Crystal	Symmetry	Functional	Remark	Result
C2/m As2Te3(001) on R-3m SnSb2Te4(0001)	-	r2SCAN+rVV10 with HSE06 band edges	-	barrier height for holes going from As2Te3 to SnSb2Te4 0.03 eV; barrier height for electrons going from SnSb2Te4 to As2Te3 0.48 eV
IrAg	R-3m	DFT (r2SCAN)	-	theoretical density 16.03 g cm⁻³; E_compound − E_competing phases 353 meV atom⁻¹; cohesion energy 4.64 eV per atom; density of states at the Fermi energy 0.79 per eV per atom
Na2SbO(OH)5	P-1	DFT (r2SCAN)	-	number of electrons in occupied 5s states per Sb atom 0.8; antimony 5s band centre (filled states only, valence band top at zero) -8.11 eV; number of electrons in occupied 5p states per Sb atom 1.2; antimony 5p band centre (filled states only, valence band top at zero) -4.56 eV; number of electrons in occupied 2p states per O atom 5.1; oxygen 2p band centre (filled states only, valence band top at zero) -2.26 eV
Cs2Y2ZrSe6	C2/m	r2SCAN+rVV10	-	energy separation ΔE to the next valence band 0.00 eV
C18H10Cl2As2O4	P2_1/c	optB86b-vdW	-	calculated bandgap energy 0.0 eV
Ag9BS6	P1	r2SCAN with spin–orbit coupling	The undoped crystal's own electrons and holes change the coefficient by 10 μV/K or more up to 10¹⁸ per cm³ at 600 K and up to 10¹⁹ at 900 K, and the second set's often at heavier doping and lower temperature too. Those values, of which some even have their sign reversed, hang on the gap, and on giving electrons and holes the same relaxation time. r2SCAN usually makes a gap too narrow. HSE06 gives these bands a gap of 1.17 eV	relaxation-time-normalized electrical conductivity of the undoped crystal along its most conductive axis at 600 K 0.019 ×10¹⁸ per Ω m s; relaxation-time-normalized electrical conductivity of the undoped crystal along its most conductive axis at 900 K 0.26 ×10¹⁸ per Ω m s; undoped conductivity-to-relaxation-time ratio in the second most conductive principal direction at 600 K 0.016 ×10¹⁸ per Ω m s; undoped conductivity-to-relaxation-time ratio in the second most conductive principal direction at 900 K 0.22 ×10¹⁸ per Ω m s; electrical conductivity divided by relaxation time (undoped, third-best conducting axis, 600 K) 0.014 ×10¹⁸ per Ω m s; electrical conductivity divided by relaxation time (undoped, third-best conducting axis, 900 K) 0.20 ×10¹⁸ per Ω m s
amorphous C46H32Si22 at 2.333 g/cm³	-	r2SCAN+rVV10	a learned potential made the glass	electronic dielectric constant 5.47; static dielectric constant 7.43
AgScSe2	P-3m1	HSE06 with spin–orbit coupling	-	ratio of electrical conductivity to relaxation time at 900 K without doping 0.0015 ×10¹⁸ per Ω m s